* 2H-molybdenum diselenide, Br-on-Se substitution: HSE06 (remark: The perfect crystal gains by a distortion that a defect or a carrier set off in another calculation, so it is probably unstable at 0 K, and these numbers are for the undistorted form) transition level above valence band (+1/0) 0.96 eV, transition level below conduction band (+1/0) 0.52 eV
* HZO (HfZrO4) in No. 7, W-on-Hf substitution next to an O monovacancy, an ordered alloy: HSE06 (remark: some electrons of W_Hf–v_O(-3) may be the host's own) transition level above valence band (-2/-3) 4.93 eV, transition level below conduction band (-2/-3) 0.65 eV
* monoclinic zirconia, Mg-on-Zr substitution next to a Nb-on-Zr substitution: PBE0 transition level above valence band (-1/-2) 4.63 eV, transition level above valence band (-2/-3) 5.22 eV
* indium phosphide (InP), Cd-on-In substitution next to a P monovacancy: r²SCAN transition level above valence band (+2/0) 0.19 eV
* AuAsO4 in C2/c, S on O's site, site 8f at 0.02 0.23 0.07: r²SCAN with HSE06 band edges transition level above valence band (+1/0) 0.86 eV, transition level below conduction band (+1/0) 2.86 eV
* triclinic Y4Hf3O12 in No. 2, Hf-on-Y antisite defect, site 2i at 0.11 0.13 0.4: DD-RSH-CAM transition level above valence band (+1/-1) 6.08 eV, transition level below conduction band (+1/-1) 1.29 eV
* NaBS2 in R-3c, B on S's site, site 18e at 0.88 0 0.25: HSE06 transition level above valence band (+2/+1) 0.50 eV, transition level below conduction band (+2/+1) 3.00 eV, transition level above valence band (+1/0) 0.91 eV, transition level below conduction band (+1/0) 2.59 eV, transition level above valence band (0/-1) 1.81 eV, transition level below conduction band (0/-1) 1.68 eV
* orthorhombic HgCd2SeS2 in No. 36, S monovacancy: r²SCAN+rVV10 with HSE06 band edges (remark: further charges may be stable) transition level above valence band (+2/0) 0.63 eV, transition level below conduction band (+2/0) 0.76 eV